With r2SCAN, we obtain for In8Bi4Se3S (space group C222, no. 21) a volume of the unit cell (32 atoms) of 882.8 Å³ and a volume per atom of 27.59 Å³.
Calculations on Zn3Ge5 (space group R-3m, no. 166) with MACE-MPA-0 (machine-learned potential) (remark: doubtful: it relaxed to a cell whose proportions differ from the given one's by over 8%) yield a volume of the unit cell (hexagonal axes) of 442.0 Å³, a number of atoms in the cell of 24 and a volume per atom of 18.42 Å³.
Calculations on LaMnZn2 (space group P4/mmm, no. 123) with PET-OMat-S (machine-learned potential) yield a volume of the unit cell (Z = 1) of 79.11 Å³.
With PBE, we obtain for Np2SnO2 (space group I4/mmm, no. 139) a volume of the unit cell (Z = 2) of 194.0 Å³.
Calculations on Cs3V5O14 (space group P31m) with r2SCAN yield a volume of the unit cell of 383.0 Å³ and a number of atoms in the cell of 22.
Calculations on CaWF5 (space group C2/c, no. 15) with r2SCAN+U yield a volume of the unit cell of 446.9 Å³ and a number of formula units Z of 4.
With r2SCAN, we obtain for K2ZnP2O7 (space group P42/mnm, no. 136) a volume of the unit cell of 699.4 Å³ and a number of atoms in the cell of 48.
With PET-MAD-S 1.6 (machine-learned potential), we obtain for TiMg (space group P4/nmm) a volume of the unit cell of 78.90 Å³, a number of formula units Z of 2 and a volume per atom of 19.72 Å³.